DFT results

Cs2N2Te (space group R-3m); r2SCAN+rVV10; electron effective mass in the ab plane: 1.6 m_0; conduction-band effective mass along c: 1.2 m_0
MnK2I2Br2 (space group C2/m); r2SCAN+U+rVV10; electron effective mass along b: 0.62 m_0; me* (14° from a*): 12 m_0; me* (14° from [001]): 13 m_0
LuCsGeSe3 (space group P2_1/m); r2SCAN+rVV10; electron effective mass along b: 0.16 m_0; me* at 3° from a: 2.3 m_0; effective mass of electrons at an angle of 3° to the normal of the ab plane: 15 m_0
C13H11N3OS (space group P-1); r2SCAN+rVV10; me* at 12° from b: 4.8 m_0; me* (12° from [001]): 9.9 m_0; me* (10° from a*): 23 m_0